Computed values

beryllium boride Be7B (Fm-3m); DFT (PBEsol); E_form: 0.22 eV atom⁻¹
KSi3As3 (Pbam); r2SCAN meta-GGA; E_form: -0.34 eV atom⁻¹
hexagonal cadmium monosulfide; optB86b-vdW; E_form: -0.70 eV atom⁻¹ [measured: formation enthalpy -0.75 eV/atom (291 K)]
tetragonal dicopper sulfide; B3LYP; E_form: -0.28 eV atom⁻¹ [measured: Cu2S (P21/c): formation enthalpy -19 kcal/mol, or -0.275 eV/atom (crystalline, from alpha sulfur)]
Te0.973O0.027 (P3121), random alloy; r2SCAN+rVV10; E_form: -0.01 eV atom⁻¹
mercury cadmium phosphide Hg5Cd11P32 (P1); r2SCANh; E_form: -0.15 eV atom⁻¹
MgZnSc4O8 (R3m); vdW-DF-cx (remark: doubtful: it includes the strain energy of another functional's geometry); E_form: -3.33 eV atom⁻¹
Ba4Ca2Si3O9(CN2)3 (C2/c); PBE0; E_form: -2.11 eV atom⁻¹
zirconium tantalum chromium carbide Zr7Ta8CrC16 (P-1); r2SCAN meta-GGA; E_form: -0.81 eV atom⁻¹
YSc2Al6 (P6/mmm); r2SCAN meta-GGA; E_form: -0.49 eV atom⁻¹
Y6C2NSe3 (C2/m); r2SCAN meta-GGA; E_form: -1.61 eV atom⁻¹
intermetallic ScIn2 (P6/mmm); MACE-MPA-0 (machine-learned potential); E_form: -0.27 eV atom⁻¹